Calculated properties

PET-OMat-S (machine-learned potential) gives AlBN2 (P3m1) (at 2.5 GPa) a κ_l,avg (300 K) of 24.73 W/(m·K), a 300 K lattice thermal conductivity (LTC) transverse to the c axis of 19.19 W/(m·K), a c-axis κ_lat at 300 K of 35.81 W/(m·K) and a directionally averaged lattice thermal conductivity at 300 K without isotope scattering of 24.94 W/(m·K).
DFT (r2SCAN) predicts that Ta₂O₅ (No. 59) (+1.6% isotropic strain within the (100) plane) has a κ_l,avg (300 K) of 13.14 W/(m·K) and a directionally averaged lattice thermal conductivity at 300 K without isotope scattering of 13.15 W/(m·K). In experiments on Ta2O5 (phase not stated), the thermal conductivity is 0.2 W/(m K) (thin film coating, photothermal displacement).